Compound & Symmetry & System & Theory & Theoretical energy band gap [eV] \\
\hline
Pt1 S4 Sn1 & P-4m2, tetragonal & - & LAK & 1.9 \\
Ag2 Cd1 Ge1 S2 Se2 & Fmm2, orthorhombic & - & MGGAC & 1.1 \\
Al3 Rh2 & P-3m1, trigonal & (0001) surface plane, 10.2 Å slab & HISS & 0.0 \\
CoSi (cobalt monosilicide) & Immm, orthorhombic & - & DFT-PBEsol & 0.0 \\
Al2TaN3O & Immm & - & HISS & 0.0 \\
Cd2 Se3 Te1 Zn2 & Pm, monoclinic & - & M08-HX & 4.2 \\
AgHgInTe3 & Cc & - & DFT-HSE06 & 0.5 \\
MgCdZn2S4 & P-42m & - & DD-RSH-CAM+SOC & 3.8 \\